Calculated properties

Calculations on CuAl2O4 (Fd-3m) with vdW-DF-cx yield a Cu spin moment of 0.62 μB.